At the r2SCAN+U shifted to the HSE06 gap level, Li5Fe3O2F10 in P1, #1 shows an onset of direct absorption at 1 per μm of 3.20 eV, a calculated onset above band gap of 0.32 eV, an onset of direct absorption at 10 per μm of 3.84 eV, a direct absorption at 589 nm of 0.00 per μm and an efficiency of an ideal solar cell 0.5 μm thick by direct absorption of 1.9 %. According to r2SCAN with spin–orbit coupling, Y2ZrO5 in Pnma has a valence spin splitting of 0.00 meV, a valence spin splitting coefficient α of 0.00 eV Å, a conduction spin splitting of 0.00 meV and a conduction spin splitting coefficient α of 0.00 eV Å. At the r2SCAN level, KFeNbSe3 in P21/m shows a mean electron effective mass of 0.95 electron masses. At the LMBJ level, LuSeCl in Pmmn (remark: doubtful) shows a hole mass (harmonic mean over directions) of 0.803 m_e. At the r2SCAN+rVV10 level, WSBr in F-43m, #216 shows a calculated band gap of 1.28 eV. According to r2SCAN with spin–orbit coupling, holes in LaSc3S6 in P21/m (remark: The undoped crystal's own electrons and holes change the coefficient by 10 μV/K or more up to 10¹⁸ per cm³ at 900 K, and the second set's often at heavier doping and lower temperature too. Those values hang on the gap, and on giving electrons and holes the same relaxation time. r2SCAN usually makes a gap too narrow. HSE06 gives these bands a gap of 1.45 eV) has a highest power factor over relaxation time (300 K) of 3.9 ×10¹⁰ W/(m K² s), a highest power factor over relaxation time (600 K) of 8.9 ×10¹⁰ W/(m K² s) and a highest power factor over relaxation time (900 K) of 12 ×10¹⁰ W/(m K² s). At the PET-OMat-S (machine-learned potential) level, Pt4NiCu5 in P4/mmm, #123 shows an elastic constant C44 of 86.89 GPa, a Poisson's ratio (Hill average) of 0.360, a longitudinal speed of sound in a polycrystal of 4.222 km/s, a transverse speed of sound in a polycrystal of 1.974 km/s and an elastic Debye temperature of 279.1 K. According to r2SCAN, MnSc2S4 in C2/m, #12 has a bulk over shear modulus of 1.82, a longitudinal sound speed of 5.98 km/s, a transverse sound speed of 3.37 km/s, a mean sound speed of 3.75 km/s, a Debye temperature of 410 K and a minimum lattice thermal conductivity of 0.95 W/(m K). According to r2SCAN+U+rVV10, C4H12N2O10P2V2 in P2_1/c, #14 has a nearest neighbours (N–H) of 1.03 Å, a nearest neighbours (H–C) of 1.08 Å, a nearest neighbours (P–O) of 1.53 Å and a nearest neighbours (V–O) of 1.60 Å. At the r2SCAN+rVV10 level, Ca2LaInSe4 in P2/m (remark: without LO-TO splitting) shows a highest zone-center phonon frequency of 221 cm⁻¹. At the HSE06 level, Ca6RuN5 in Cmcm shows a calculated band gap of 1.50 eV. According to r2SCAN, BaAu2ZnGa in I-4m2, #119 has a states at the Fermi level of 0.43 per eV per atom. At the Boltzmann equation in r2SCAN, with Be's mass set to 24.3 level, Be2Ge2As3P in C2, #5 (temperature: 300, mass of: Be, mass: 24.3) shows a mean lattice thermal conductivity at 300 K by the Boltzmann equation in r2SCAN, with one element's mass changed of 35.41 W/(m K), a lattice thermal conductivity in its best direction at 300 K by the Boltzmann equation in r2SCAN, with one element's mass changed of 36.24 W/(m K), a lattice thermal conductivity in its worst direction at 300 K by the Boltzmann equation in r2SCAN, with one element's mass changed of 34.53 W/(m K), a ratio of the best direction's lattice thermal conductivity to the worst's at 300 K by the Boltzmann equation in r2SCAN, with one element's mass changed of 1.05, a mean lattice thermal conductivity with one isotope of each element at 300 K by the Boltzmann equation in r2SCAN, with one element's mass changed of 37.01 W/(m K) and a mean width of the phonons, as a share of their frequency, at 300 K by the Boltzmann equation in r2SCAN, with one element's mass changed of 0.40 %. According to r2SCAN+U, CsRa2Cr2F11 in I4/mmm, #139 has a mean electron effective mass of 6.10 electron masses. At the r2SCAN+rVV10 level, C4H8Cl2O2Sn in P2_1/c, #14 shows a mean electron effective mass of 1.30 electron masses. According to r2SCAN, Ba5Mg18Si13 in P-62m, #189 has a resistivity times mean free path along worst axis of 526 ×10⁻¹⁶ Ω m².